Simulation summary

Task: estimate the r2SCAN meta-GGA result for Cr1 F7 Na2 Ni1 (space group Imma, #74) (biaxially strained by -1.5% in the (001) plane).
Answer: longest Cr bond length in the first coordination shell 1.933 Å and out-of-plane strain ε_⊥ for the (001) orientation 1.221 %